Computed values

Q: What does DFT (r2SCAN) give for TiTa3C (Pm)?
A: The conventional cell volume is 304.4 Å³ and the number of formula units Z is 4.

Task: estimate the MACE-MPA-0 (machine-learned potential) result for WTaGeSi3 (P4mm, tetragonal).
Answer: conventional cell volume (Z = 1) 86.59 Å³

Task: estimate the DFT (r2SCAN) result for Na9ScMo6O24 (R-3).
Answer: conventional cell volume (hexagonal axes, Z = 6) 3686 Å³ and volume per atom 15.36 Å³

Task: estimate the DFT (r2SCAN) result for Ti2HfMoC4 (P2/m).
Answer: conventional cell volume 85.66 Å³, number of formula units Z 1 and volume per atom 10.71 Å³